DFT results

Within r2SCAN+U, NiSb3(PO4)6 (R3) is found to have a bulk modulus of 72 GPa.
SnCd14Se16 (No. 8) was studied in r2SCAN+rVV10, where its bulk modulus equals 43 GPa.